Calculated properties

- TaI2BrF6 [P1]: r²SCAN+D4 unit-cell volume (10 atoms) 232.9 Å³